Computed values

## SnBi [C2/m]
r²SCAN+rVV10 results
states at Fermi level with spin-orbit coupling: 0.48 per eV per atom

## Ba2PtIn3 [Cm, monoclinic]
DFT (r2SCAN) results
states at Fermi level with spin-orbit coupling: 0.32 per eV per atom

## LaYBiI2 [P3m1]
r²SCAN+rVV10 results
states at Fermi level with spin-orbit coupling: 0.35 per eV per atom

## MgZr2Ir5B2 [P4/mbm, tetragonal]
DFT (r2SCAN) results
states at Fermi level with spin-orbit coupling: 0.25 per eV per atom
cohesive energy with spin-orbit coupling: 6.52 eV/atom